First-principles data

formula & space group & theory & remark & result \\
\hline
Co$_{4}$TaZr & F$\bar{4}$3m & DFT (r2SCAN) & doubtful & volume of the conventional unit cell 320.4 Å³; number of formula units Z 4 \\
CuInSb & P4/nmm & DFT-PBEsol & - & cell volume V (Z = 2) 130.2 Å³ \\
C5H5N5 & P21/c & r2SCAN+rVV10 & - & cell volume (60 atoms) 559.8 Å³ \\
KRbSe & Pnma & r2SCAN+D3(BJ)-ATM & - & volume of the unit cell 423.3 Å³; number of atoms in the cell 12 \\